Simulation summary

r2SCAN predicts that Ta14WIr [Cmmm] has a conventional cell volume (Z = 2) of 561.3 Å³ and a volume per atom of 17.54 Å³.
HSE06 predicts that tetragonal Li₃Ni [P4/mmm] (remark: doubtful: it relaxed to a cell whose proportions differ from the given one's by over 8%) has a conventional cell volume (4 atoms) of 59.23 Å³.
rSCAN gives rhombohedral Al₂PAs [R3m] a conventional cell volume (hexagonal axes) of 259.2 Å³ and a number of formula units Z of 3.
MACE-MPA-0 (machine-learned potential) gives BeCo [Pm-3m] a conventional cell volume (Z = 1) of 17.31 Å³.
MACE-MPA-0 (machine-learned potential) predicts that orthorhombic IrFe₃ [Immm] has a conventional cell volume of 102.5 Å³ and a number of formula units Z of 2.
r2SCAN predicts that cubic PdFe₄Hf [F-43m] has a conventional cell volume of 328.6 Å³, a number of formula units Z of 4 and a volume per atom of 13.69 Å³.
r2SCAN gives MgCu2SiSe4 [Pmn21] a conventional cell volume of 351.4 Å³ and a number of formula units Z of 2.
SevenNet-l3i5 (machine-learned potential) gives triclinic ordered MnAs₂.₅P₁.₅ [P1] a conventional cell volume (10 atoms) of 173.0 Å³.
OFR2 gives LiCuHfBr6 [R3] (remark: doubtful: the cell isn't fully relaxed) a conventional cell volume (hexagonal axes) of 714.9 Å³ and a number of atoms in the cell of 27.
PET-OMat-S (machine-learned potential) predicts that rhombohedral Zn₄CuAu₂ [R-3m] has a conventional cell volume (hexagonal axes, Z = 3) of 344.8 Å³.
HSE06 gives Lu8Bi7TeO32 [C2] a conventional cell volume of 1204 Å³ and a number of atoms in the cell of 96.
LDA predicts that Sc4CdSnC2 [P-6m2] has a conventional cell volume of 138.8 Å³, a number of formula units Z of 1 and a volume per atom of 17.35 Å³.
PBEsol gives hexagonal SrCa₂Br₆ [P-62m] a conventional cell volume (Z = 1) of 245.5 Å³.
rSCAN gives cubic SnCoAu₂ [Fm-3m] a conventional cell volume (Z = 4) of 281.5 Å³.
r2SCAN gives NbAu3Zn2 [P4/mmm] a conventional cell volume (Z = 1) of 97.44 Å³.
HSEsol gives tetragonal AlLiSe₂ [I-42d] a conventional cell volume of 362.9 Å³ and a number of atoms in the cell of 16.
r2SCAN+rVV10 predicts that Nb2O5 [Cmmm] has a conventional cell volume of 192.5 Å³ and a number of formula units Z of 2.
r2SCAN predicts that tetragonal Ni₃Nb₂MgSb₄ [I-42d] has a conventional cell volume (Z = 4) of 720.0 Å³.
r2SCAN gives hexagonal TaSbS₂ [P-6m2] a conventional cell volume of 83.50 Å³, a number of formula units Z of 1 and a volume per atom of 20.87 Å³.
r2SCAN predicts that RbCrSe2O8 [P-3] has a conventional cell volume of 182.6 Å³ and a number of atoms in the cell of 12.
vdW-DF2 predicts that RuCu2O5 [I4mm] has a conventional cell volume of 274.5 Å³ and a number of formula units Z of 2.
r2SCAN gives tetragonal PdCu₂AsSe₄ [I-4] a conventional cell volume (Z = 2) of 353.4 Å³.
r2SCAN+U+rVV10 predicts that tetragonal MnMg₂F₆ [P4₂/mnm] has a conventional cell volume (Z = 2) of 206.8 Å³.
r2SCAN predicts that orthorhombic PtBa₂SiO₆ [Pnma] has a conventional cell volume (40 atoms) of 606.4 Å³.